Computed values

At the rev-vdW-DF2 level, AlSeCl7 [P1, No. 1] shows a unit-cell volume of 473.2 Å³ and a number of formula units Z of 2.